First-principles data

r2SCAN+rVV10 run on ZnGa3Ge2As3Te (space group P-3m1) finished: density = 5.46 g/cm³, energy above competing phases = 92 meV/atom, cohesive energy = 3.34 eV/atom, states at Fermi level = 0.21 per eV per atom
r2SCAN+rVV10 run on Ni2MoS5 (space group P3m1) finished: density = 4.69 g/cm³, energy above competing phases = 62 meV/atom, cohesive energy = 4.52 eV/atom, states at Fermi level = 0.21 per eV per atom
r2SCAN run on Ta₅Sb (space group No. 65) (remark: elastically unstable) finished: density = 15.4 g/cm³
PBEsol run on PbCs₂Cl₄ (space group No. 12) finished: density = 4.291 g/cm³, mean distance to the nearest neighbour = 3.040 Å, lattice constant a = 13.21 Å, lattice constant b = 4.395 Å, lattice constant c = 8.996 Å, β of the conventional cell = 114.4 °
r2SCAN+U run on GaFe₃O₄F₄ (space group No. 26) finished: density = 4.39 g/cm³, energy above competing phases = 33 meV/atom
r2SCAN run on Al₄IrBaSi₂ (space group No. 123) finished: density = 5.35 g/cm³, energy above competing phases = -26 meV/atom, cohesive energy = 4.71 eV/atom, states at Fermi level = 0.27 per eV per atom
r2SCAN run on Zr₁₂Y₁₂ON₁₈ (space group No. 1), no spin finished: density = 6.27 g/cm³, cohesive energy = 6.58 eV/atom, states at Fermi level = 0.375 per eV per atom
r2SCAN run on Pt₃Ta₄Se₆S₈ (space group No. 147) finished: density = 7.41 g/cm³, energy above competing phases = 11 meV/atom, cohesive energy = 5.02 eV/atom, states at Fermi level = 0.39 per eV per atom
r2SCAN run on InMn₂N (space group No. 166) finished: density = 6.83 g/cm³, energy above competing phases = 26 meV/atom, cohesive energy = 3.77 eV/atom, states at Fermi level = 0.28 per eV per atom
r2SCAN run on ruthenium monosulfide (space group No. 194) finished: density = 7.69 g/cm³, energy above competing phases = 324 meV/atom, cohesive energy = 4.83 eV/atom, states at Fermi level = 0.62 per eV per atom
r2SCAN run on Au₂MoTa₃ (space group No. 38) finished: density = 16.63 g/cm³, mean distance to the nearest neighbour = 2.793 Å, lattice constant a = 3.519 Å, lattice constant b = 4.351 Å, lattice constant c = 13.47 Å, mean distance from Ta to its 12 nearest neighbours = 2.923 Å
r2SCAN run on Al₂TlN₂ (space group No. 156) finished: density = 6.69 g/cm³, energy above competing phases = 231 meV/atom, cohesive energy = 4.84 eV/atom, states at Fermi level = 0.18 per eV per atom